{"compound": "LiAl(CN2)2", "space_group": "Pbcn, #60", "method": "r2SCAN meta-GGA", "cell volume per atom [Å³ per atom]": 9.9}
{"compound": "KAgV2O6", "space_group": "C2, #5", "method": "r2SCAN+U", "net spin moment [μ_B/atom]": 0.00}
{"compound": "Li10CrSi3O14", "space_group": "P1, #1", "method": "r2SCAN meta-GGA", "theoretical E_g [eV]": 0.94}
{"compound": "AuZnAl", "space_group": "F-43m, #216", "method": "r2SCAN, from the optical spectrum", "ω_p,intra [eV]": 8.78}
{"compound": "MgMn5O8", "space_group": "I-4m2, #119", "method": "r2SCAN+U", "density [g/cm³]": 4.55, "energy above the convex hull of competing phases [meV/atom]": -2}
{"compound": "PbBr6", "space_group": "I4/mmm, #139", "method": "r2SCAN meta-GGA", "net spin moment [μ_B/atom]": 0.00}
{"compound": "MoOTe", "space_group": "P4/nmm", "method": "r2SCAN+rVV10", "cell volume per atom [Å³ per atom]": 17.4}
{"compound": "YIn2", "space_group": "P6/mmm, #191", "method": "r2SCAN meta-GGA", "net spin moment [μ_B/atom]": 0.00}
{"compound": "NaCaN", "space_group": "F-43m, #216", "method": "AFQMC on cohesion (against r2SCAN)", "AFQMC correction to the cohesive energy [eV atom⁻¹]": -0.12}
{"compound": "SrNi2Ge2", "space_group": "I4/mmm, #139", "method": "r2SCAN meta-GGA", "density [g/cm³]": 6.52, "energy above the convex hull of competing phases [meV/atom]": -22, "E_coh per atom [eV atom⁻¹]": 4.29, "total density of states (TDOS) at E_F [per eV per atom]": 0.59}
{"compound": "rock-salt NbC", "space_group": "Fm-3m, #225", "system": "+0.8% biaxial strain parallel to (001)", "method": "PBE+SOC", "mean density of states in a window of roughly ±0.2 eV centred on E_F [states/eV per atom]": 0.365, "mean carrier speed at the Fermi energy [10⁵ m/s]": 8.032}
{"compound": "BiTeI", "space_group": "P3m1, #156", "method": "r2SCAN+rVV10", "DOS effective mass of electrons m_de [m₀]": 0.40, "electron effective mass in the lightest direction [m₀]": 0.29, "heaviest principal electron mass [m₀]": 0.96, "vertical energy gap from the conduction band edge to the next band up [eV]": 0.53, "hole DOS mass [m₀]": 2.15, "smallest principal effective mass of holes [m₀]": 0.75}
{"compound": "SrSnS3", "space_group": "Pnma, #62", "method": "r2SCAN, averaged at 300 K", "average hole effective mass [m₀]": 1.02}
{"compound": "Li2InGaTe4", "space_group": "I-4, #82", "method": "DFT (PBEsol)", "bulk modulus B_0 [GPa]": 28}
{"compound": "GaOCl", "space_group": "Pca21, #29", "method": "the Bethe-Salpeter equation (on r2SCAN's bands)", "E_b^BSE (lowest singlet exciton) [eV]": 0.740, "splitting between the lowest singlet and the lowest bright exciton [meV]": 0.000, "total oscillator strength of the lowest bright exciton [per nm³]": 0.31, "polarization-maximized oscillator strength of the lowest bright excitonic transition [per nm³]": 0.9}
{"compound": "MnI2·2H2O", "space_group": "C2/m, #12", "method": "r2SCAN+U+rVV10", "density [g/cm³]": 3.66, "energy above the convex hull of competing phases [meV/atom]": -8}